Simulation summary

## 4H-SiC (P63mc), Zn on Si's site
the study of a defect in DD-RSH-CAM (with r2SCAN's lattice and size correction) results
DD-RSH-CAM donor ionization energy: 3.12 eV
defect acceptor level above the VBM (DD-RSH-CAM): 0.97 eV
distance of the deepest charge transition level from the closer band edge, calculated with DD-RSH-CAM: 1.47 eV